First-principles data

Cs2NaAsO4 (space group No. 11); r²SCAN; phonon contribution to the Helmholtz free energy (T = 50 K): 51 meV/atom; phonon contribution to the Helmholtz free energy (T = 100 K): 47 meV/atom; phonon contribution to the Helmholtz free energy (T = 200 K): 28 meV/atom; phonon contribution to the Helmholtz free energy (T = 298 K): 0.0 meV/atom; phonon contribution to the Helmholtz free energy (T = 600 K): -123 meV/atom; phonon contribution to the Helmholtz free energy (T = 1000 K): -342 meV/atom
Sm2MgIrO6 (space group No. 14); r²SCAN; phonon contribution to the Helmholtz free energy (T = 50 K): 62 meV/atom; phonon contribution to the Helmholtz free energy (T = 100 K): 60 meV/atom; phonon contribution to the Helmholtz free energy (T = 200 K): 51 meV/atom; phonon contribution to the Helmholtz free energy (T = 298 K): 33 meV/atom; phonon contribution to the Helmholtz free energy (T = 600 K): -57 meV/atom; phonon contribution to the Helmholtz free energy (T = 1000 K): -232 meV/atom